Simulation summary

[DFT (PBEsol)] Mg2CdHgS2Se2 (space group Pmm2): unit cell volume (8 atoms) = 203.4 Å³
[DFT (PBEsol)] RhIn2 (space group Fm-3m): unit cell volume (12 atoms) = 248.9 Å³
[DFT (LDA)] InGaAs2 (space group P3m1): unit cell volume (4 atoms) = 98.98 Å³, volume per atom = 24.75 Å³
[r2SCAN+rVV10] RbLu2ScO5 (space group R3m): unit cell volume (hexagonal axes) = 376.6 Å³, number of atoms in the cell = 27
[rVV10] SiS2-type BeCl2: unit cell volume (12 atoms) = 259.6 Å³
[optPBE-vdW] RbBeP (space group P6_3/mmc): unit cell volume (6 atoms) = 136.1 Å³, volume per atom = 22.69 Å³
[DFT (LDA)] CsSb (space group P6_3/mmc): unit cell volume = 262.7 Å³, number of atoms in the cell = 4, volume per atom = 65.68 Å³
[DFT (PBEsol)] TiV3Mo2Ru2N4 (space group C2) (remark: doubtful: it relaxed to a cell whose proportions differ from the given one's by over 8%): unit cell volume = 264.6 Å³, number of atoms in the cell = 24
[DFT (PBE)] MgSn2F6 (space group Fdd2): unit cell volume = 1641 Å³, number of formula units Z = 8
[DFT (r2SCAN)] Zr6OsSb2 (space group P-62m): unit cell volume = 197.0 Å³, number of formula units Z = 1
[hybrid DFT (HSE06)] ZnAc2O4 (space group I4/mmm): unit cell volume (Z = 2) = 207.0 Å³
[DFT (PBEsol)] Cs2Ga2Br3Cl3 (space group P1): unit cell volume = 364.8 Å³, number of formula units Z = 1
[r2SCAN+rVV10] RhPdBi (space group P4/nmm): unit cell volume = 111.8 Å³, number of atoms in the cell = 6
[MS0] Mg2AsCl (space group P4/mmm): unit cell volume = 81.07 Å³, number of formula units Z = 1
[DFT (r2SCAN)] CaPt5 (space group P6/mmm): unit cell volume (6 atoms) = 108.8 Å³
[r2SCAN+D4] WO2Cl2 (space group Imm2): unit cell volume (10 atoms) = 208.2 Å³
[SG4] Y2Pt6Al (space group C2/m): unit cell volume = 316.4 Å³, number of atoms in the cell = 18
[SCAN+rVV10] TaSi2 (space group Fddd): unit cell volume (Z = 8) = 344.2 Å³
[DFT (r2SCAN)] Ti3Se4 (space group C2/m): unit cell volume (14 atoms) = 274.6 Å³, volume per atom = 19.62 Å³
[DFT (PBEsol)] Au3BiS4 (space group I-42m) (remark: doubtful: two programs disagree under PBEsol): unit cell volume (16 atoms) = 378.5 Å³, volume per atom = 23.65 Å³
[revM06] BaMgSi (space group Pnma): unit cell volume = 331.5 Å³, number of atoms in the cell = 12
[MACE-MPA-0 (machine-learned potential)] Ni2Ge3Si (space group Aem2): unit cell volume = 354.2 Å³, number of formula units Z = 4
[r2SCAN+rVV10] AgAuBr4 (space group I4/mcm): unit cell volume = 646.8 Å³, number of formula units Z = 4
[PET-OMat-S (machine-learned potential)] USbTe (space group P4/nmm): unit cell volume (6 atoms) = 169.2 Å³